First-principles data

rhombohedral MgLu₂GeO₆ (R3) by AM05 -> unit cell volume (hexagonal axes) 337.1 Å³, number of atoms in the cell 30
InGa2AlP4 (C2) by PBE -> unit cell volume 720.1 Å³, number of atoms in the cell 32
Sc2GeTe (P-3m1) by MACE-MPA-0 (machine-learned potential) -> unit cell volume (Z = 4) 377.7 Å³, volume per atom 23.61 Å³
rhombohedral ordered MgS₀.₅Se₀.₅ (R3m) by PBE -> unit cell volume (hexagonal axes, 12 atoms) 299.0 Å³
orthorhombic barium monoferrite (Ama2) by r2SCAN+U+rVV10 -> unit cell volume 448.6 Å³, number of atoms in the cell 28
Sr3STeSe (P2/m) by PBEsol+D3(BJ) -> unit cell volume (Z = 2) 355.9 Å³
hexagonal BaTl₂ (P6₃/mmc) by MACE-MPA-0 (machine-learned potential) -> unit cell volume 212.4 Å³, number of formula units Z 2
Ba13Nb14O42 (P-1) by HSE06 -> unit cell volume (69 atoms) 942.5 Å³, volume per atom 13.66 Å³
tetragonal Ta₂Be (I4/mcm) by r2SCAN -> unit cell volume (Z = 4) 177.0 Å³
tetragonal LaMgSi (I4₁md) by LDA -> unit cell volume (Z = 4) 289.4 Å³
monoclinic trisulfur dichloride (C2) by r2SCAN+rVV10 -> unit cell volume (Z = 2) 275.6 Å³
rhombohedral nickel orthotellurate (R3) by vdW-DF2 -> unit cell volume (hexagonal axes, 30 atoms) 341.1 Å³
tetragonal CaIrSn₃ (I4mm) by SG4 -> unit cell volume (Z = 2) 246.7 Å³, volume per atom 24.67 Å³
orthorhombic W₃O₈ (Cmmm) by PET-OMat-S (machine-learned potential) -> unit cell volume 267.2 Å³, number of atoms in the cell 22
orthorhombic Ba₂PbCl₆ (Fmm2) by r2SCAN -> unit cell volume 1134 Å³, number of formula units Z 4, volume per atom 31.49 Å³
monoclinic Cd₃Be₃Se₂Te₄ (Cm) by HSE06 -> unit cell volume 631.9 Å³, number of atoms in the cell 24